Simulation summary

[r2SCAN+rVV10] Rb6Cl5F [No. 12]: ΔE_f = -2.36 eV atom⁻¹